Computed values

Cs2CoF4 in I4/mmm was studied in HSE06 hybrid DFT, where its magnitude of the largest Co magnetic moment within atomic spheres equals 2.63 μB.

NbMo2O6 in P42nm, tetragonal was studied in HSE06 hybrid DFT, where its magnitude of the largest Mo magnetic moment within atomic spheres equals 1.62 μB.

PaH2Te in Pmmn, orthorhombic was studied in HSE06 hybrid DFT, where its magnitude of the largest Pa magnetic moment within atomic spheres equals 0.73 μB.

Within HSE06 hybrid DFT, Bi2CuO3(SO4) in C2/c, monoclinic is found to have a magnitude of the largest Cu magnetic moment within atomic spheres of 0.74 μB and a magnitude of the largest O magnetic moment within atomic spheres of 0.11 μB.

CsNaUCl6 in P-31c, trigonal was studied in HSE06 hybrid DFT, where its magnitude of the largest U magnetic moment within atomic spheres equals 1.88 μB.

Within HSE06 hybrid DFT, Ca(O2)2 in P2/m, monoclinic is found to have a magnitude of the largest O magnetic moment within atomic spheres of 0.56 μB.

Within HSE06 hybrid DFT, Rb2KCrF6 in I4/m, tetragonal is found to have a magnitude of the largest Cr magnetic moment within atomic spheres of 2.43 μB.

TlIr(PO4)2 in C2/m, monoclinic was studied in HSE06 hybrid DFT, where its magnitude of the largest Ir magnetic moment within atomic spheres equals 0.83 μB.